DFT results

low-temperature GeS₂ (No. 43); HSE06+D3; net magnetic moment: 0.00 μB per formula unit
V2CrB6 (P6/mmm); rMS-RPBEl; magnetic moment: 1.11 μB per formula unit
tetragonal Rb₂MnBr₄ (No. 139); DFT (r2SCAN) (remark: not the ground state); total magnetic moment: 5.00 μB per formula unit
monoclinic TaMo₅ (No. 12); r2SCAN+rVV10; total spin moment per formula unit: 0.00 μB
tetragonal TiFe₄Al₈ (No. 139); DFT (r2SCAN); net moment per formula unit: 5.89 μB
SrPbZrOsO6 (I-4); vdW-DF-C09 (remark: another spin order may be lower); magnetic moment: 1.95 μB per formula unit
monoclinic LuSBr (No. 14); DFT (r2SCAN); total spin moment: 0.00 μB/formula unit
monoclinic AgCrHfS₄ (No. 10); DFT-PBEsol (remark: other calculations of this phase find no net moment); magnetic moment: 2.99 μB per formula unit
Mn3Ge (P63/mmc); DFT-PBE; net moment per formula unit: 4.81 μB
tetragonal FePd₃Ni₄ (No. 139); HISS (remark: another spin order may be lower); total magnetic moment: 7.63 μB per formula unit
hexagonal NbCo₂ (No. 194); DFT (r2SCAN); net moment per formula unit: 3.83 μB
rhombohedral Rb₂TlSbI₆ (No. 146); DFT (r2SCAN); magnetic moment: 0.00 μB per formula unit
Fe3Co2 (P4/mmm); DFT (LDA); magnetic moment: 11.51 μB per formula unit
tetragonal CrNi₂B₄ (No. 131); DFT (r2SCAN); net moment: 0.00 μB/formula unit
monoclinic MnB₃ (No. 12); HSEsol (remark: other calculations of this phase find no net moment); total spin moment per formula unit: 1.77 μB
cubic MgFe₆O₈ (No. 225); PBE+U (remark: another spin order may be lower); total magnetic moment: 22.01 μB per formula unit